When lithium manganese phosphate (space group R3̄, rhombohedral) is calculated with MACE-MPA-0 (machine-learned potential) (remark: not the ground state), the unit cell volume (hexagonal axes, Z = 6) is 523.5 Å³.
We ran SevenNet-l3i5 (machine-learned potential) on Sc3InN4 (space group C2/m) and found that its unit cell volume is 190.8 Å³ and its number of atoms in the cell is 16.
We ran r2SCAN meta-GGA on CdBa₂Li (space group Fm3̄m, cubic) and found that its unit cell volume is 638.1 Å³ and its number of formula units Z is 4.
When MnNb₂ (space group I4/mcm, tetragonal) is calculated with r2SCAN meta-GGA, the unit cell volume (Z = 4) is 196.3 Å³.